Formula  Symmetry  Theory  Result
Nb2S2F  I4/mmm  DFT (PBE)  cell volume per atom 15 Å3/atom
InCl3  R-3c  r2SCAN+rVV10  total magnetic moment per atom 0.0 μB per atom